According to DFT-r2SCAN, MoW3 (I4/mmm, No. 139) has a phonon energy below which half of the resistivity at 77 K lies of 20 meV.